{"compound": "BaTiTeO6", "space_group": "P312", "method": "DD-RSH-CAM with spin-orbit coupling", "calculated smallest vertical gap relative to the band gap Eg, both from DD-RSH-CAM [eV]": 0.00}
{"compound": "InAl3As4", "space_group": "P-43m", "method": "DD-RSH-CAM with spin-orbit coupling", "calculated smallest vertical gap relative to the band gap Eg, both from DD-RSH-CAM [eV]": 0.00}
{"compound": "HgV2O6", "space_group": "Pbcn", "method": "DD-RSH-CAM with spin-orbit coupling", "calculated smallest vertical gap relative to the band gap Eg, both from DD-RSH-CAM [eV]": 0.03}